First-principles data

## Zr10AlSnSb4 (space group I422)
r²SCAN results
nearest neighbours (Al–Sn): 2.80 Å
nearest neighbours (Zr–Zr): 2.80 Å
nearest neighbours (Zr–Al): 2.92 Å
nearest neighbours (Zr–Sb): 2.94 Å

## Lu4O4H3F (space group Pm, #6)
SevenNet-l3i5 (machine-learned potential) results
shear modulus (Hill average): 53.67 GPa
Young's modulus (Hill average): 141.2 GPa
highest zone-centre vibration of the computed cell: 1220 cm⁻¹
energy of mixing from LuOH and LuOF in the R-3m structure: 12.08 meV/atom
Poisson's ratio (Hill average): 0.315
longitudinal speed of sound in a polycrystal: 4.684 km/s

## Ba2P2S6 (space group P21/c), S vacancy, site 4e at 0.31 0.53 0.25, in the growth that favours it most
r²SCAN+rVV10 with HSE06 band edges results
remark: further charges may be stable
formation energy with Fermi level at valence band top (charge +2): -0.63 eV
formation energy with Fermi level at valence band top (charge +1): -0.28 eV
formation energy with Fermi level at valence band top (charge 0): 0.58 eV

## Sb2SeTe2 (space group P-1), sheet, 2 layers
MACE-MPA-0+D3(BJ) (machine-learned potential) results
remark: doubtful
cleavage energy: 0.47 J/m2

## TiTa4Nb5 (space group P4/mmm, #123)
r²SCAN results
nearest neighbours (Ta–Nb): 2.84 Å
nearest neighbours (Ti–Nb): 2.86 Å

## Pm-3m NbIr3(100) on P4/nmm SrHBr(001)
r²SCAN+rVV10 results
remark: this method failed a lab check: work of separation
work of separation: 0.712 J/m²

## MgZnS2 (space group I-42d, #122)
DD-RSH-CAM with spin-orbit coupling results
calculated band gap: 4.79 eV

## AlBPSb (space group P3m1, #156)
PBEsol+SOC results
formation energy: -0.05 eV/atom